r²SCAN+rVV10 with HSE06 band edges gives H vacancy in C4H4CaO6 (space group C2/c) (site 8f at 0.23 0.22 0.89, in equilibrium with the phases into which the crystal would decompose) a formation energy with Fermi level in mid gap of 1.11 eV.
r2SCAN gives Ba4Zr3O10 (space group I4/mmm) a lattice constant a of 4.206 Å, a lattice constant c of 30.26 Å, a density of 6.100 g/cm³, a mean distance to the nearest neighbour of 2.264 Å, a shortest distance from Zr to its first shell of neighbours of 2.091 Å and a longest distance from Zr to its first shell of neighbours of 2.130 Å.
r2SCAN gives A15 Mo3Ga a resistivity rise at 300 K of 0.38 % per K, a resistivity at 77 K of 2.9 μΩ cm, a resistivity of 8nm wire along best of three axes at 300 K of 47 μΩ cm, a current weighted mean free path at 300 K of 5.5 nm, a Drude lifetime at 300 K of 10 fs and an electronic thermal conductivity by Wiedemann Franz at 300 K of 29 W/(m K).
HSE06 + SOC gives electron transport in Ba2MgC6O6N6 (space group R-3, #148) a Seebeck coefficient at 900 K (doping 1e+18 per cm³) of -775 μV/K, a Seebeck coefficient at 900 K (doping 1e+19 per cm³) of -576 μV/K, a Seebeck coefficient at 900 K (doping 1e+20 per cm³) of -378 μV/K and a Seebeck coefficient at 900 K (doping 1e+21 per cm³) of -183 μV/K.
r2SCAN predicts that Ti8MnCu3 (space group P4/mmm) has a magnetisation of 0.19 T and a spin polarisation at Fermi level of -27 %.
B3LYP predicts that K2CuNbS4 (space group Fddd, #70) (using the r2SCAN-rVV10 relaxed structure) has a theoretical band gap of 3.37 eV.
PET-MAD-S 1.6 (machine-learned potential) gives FrRbAg2Te2 (space group P-3m1, #164) (shear strain of +2.25% between the [11-20] and [1-100] directions) an energy relative to the unstrained cell of 0.792 meV/atom and a shear stress of 0.313 GPa.
r²SCAN + SOC predicts that KBaHgBi (space group F-43m, #216) has a valence spin splitting of 99 meV, a valence spin splitting coefficient α of 1.6 eV Å and a conduction spin splitting of 12 meV.
PBEsol predicts that Ga2InAsSb2 (space group Imm2, #44) has a lowest optical phonon at the zone centre (negative if imaginary) of 41.83 cm⁻¹.
r²SCAN with HSE06 band edges gives C incorporated on the O sublattice in H-type La2Si2O7 (space group P-1, #2) (crystallographic site 2i, (x, y, z) = (0.3, 0.9, 0.98)) (remark: further charges may be stable) a transition level above valence band (+4/+3) of 2.70 eV, a transition level below conduction band (+4/+3) of 4.14 eV, a transition level above valence band (+3/+1) of 2.89 eV, a transition level below conduction band (+3/+1) of 3.95 eV, a transition level above valence band (+1/0) of 3.17 eV and a transition level below conduction band (+1/0) of 3.67 eV.
r2SCAN gives NaRuO3 (space group R-3) a quadrupole coupling size (Ru) of 59.3 MHz, a highest NQR line (Ru) of 17.8 MHz, a field gradient Vzz (O) of -4.45 ×10²¹ V/m², a field gradient's asymmetry (O) of 0.92, a quadrupole coupling size (O) of 2.75 MHz and a highest NQR line (O) of 0.738 MHz.
r2SCAN predicts that NiIr2Cu (space group C2/m, #12) has a Curie Weiss temperature of 275 K.
B3LYP+SOC predicts that Ag2CdSiSe4 (space group I-42m, #121) (uniaxial strain ε = +1% along [001]) (remark: without LO-TO splitting) has a highest zone-center phonon frequency of 393 cm-1.
r²SCAN+rVV10 with HSE06 band edges gives Pm-3m BaSnO3(110) on Cm ScAl3N4(010) [wurtzite (11-20)] a valence offset (film less substrate) of -1.92 eV and a conduction offset (film less substrate) of -4.37 eV.
r2SCAN gives calcite CaCO3 (evaluated at temperature T = 300 K) a median speed (heat carriers) of 3.3 km/s.
evGW@r²SCAN gives SrMgO2 (space group P3121, #152) a theoretical band gap of 5.85 eV.